Computed values

r2SCAN+rVV10 gives KGd3S4F2 (space group P-3m1) a unit cell volume of 224.2 Å³ and a number of formula units Z of 1.